First-principles data

According to DFT (r2SCAN), CuFeS2 in Pmc21 has a unit-cell volume of 144.2 Å³, a number of formula units Z of 2 and a volume per atom of 18.03 Å³.

According to hybrid DFT (HSE06), RhNb3 in Fm-3m has a unit-cell volume (16 atoms) of 263.7 Å³.

According to DFT (r2SCAN), NbScO4 in I41/amd has a unit-cell volume of 312.0 Å³, a number of formula units Z of 4 and a volume per atom of 13.00 Å³.

At the PET-OMat-S (machine-learned potential) level, Ge3C in P-4m2 shows a unit-cell volume (4 atoms) of 69.70 Å³ and a volume per atom of 17.42 Å³.